Calculated properties

Formula; Symmetry; Theory; Result
pyrite-type OsS2; Pa-3, No. 205; DFT-r2SCAN; cell volume V (12 atoms) 179.3 Å³
Ta4GeAs3; P-6m2; DFT-r2SCAN; "cell volume V 139.0 Å³; number of formula units Z 1; volume per atom 17.37 Å³"
Zr3NiCu2Al3; P-62m; DFT-PBEsol; "cell volume V 143.9 Å³; number of formula units Z 1"
Cu2ThSr2S5; C2/m, No. 12; SG4; cell volume V (Z = 2) 427.7 Å³
La2Zn3; Cmcm; DFT-r2SCAN; "cell volume V 487.4 Å³; number of atoms in the cell 20"
PtCa2SrBa; P4/mmm, No. 123; r2SCAN-L; cell volume V (5 atoms) 201.4 Å³
cubic InAgCs2Cl6; -; vdW-DF-cx; "cell volume V 1150 Å³; number of atoms in the cell 40"
Li2HfN2; P63/mmc; DFT-PBEsol; "cell volume V (Z = 2) 98.00 Å³; volume per atom 9.800 Å³"